DFT results

## ScGaN2 [R-3m], +2% biaxial strain in the (0001) plane
DFT-PBEsol results
B_0: 191 GPa

## ordered ZnSe0.5S0.5 [P-4m2]
DFT (LDA) results
B_0: 79 GPa

## Hg4SSe2Te [P3m1], with the lattice vectors of Cd4SSe2Te
PET-MAD-S 1.6 (machine-learned potential) results
B_0: 52 GPa

## technetium [Fm-3m]
rev-vdW-DF2 results
B_0: 309 GPa
lab value: Tc (hcp, P63/mmc): bulk modulus 278 GPa (polycrystal, 298 K)

## Cd6ZnS7 [Cm]
PET-OMAD-S (machine-learned potential) results
B_0: 61 GPa

## NaTl-type NaIn
PET-OMat-S (machine-learned potential) results
B_0: 22 GPa

## cubic lithium iodide
DFT (LDA) results
B_0: 26 GPa
lab value: bulk modulus 16.8 GPa (isothermal, static compression)

## LaScGe [I4/mmm]
DFT-r2SCAN results
B_0: 65 GPa

## Ag2CuSn [Pm]
DFT-PBEsol results
B_0: 108 GPa

## MoZrTiN3 [I4mm]
DFT-PBEsol results
B_0: 282 GPa

## EuRe2Os2B4 [P-4]
DFT-r2SCAN results
B_0: 258 GPa

## HfZrNi2Sn2 [P-4m2]
DFT-PBEsol results
B_0: 138 GPa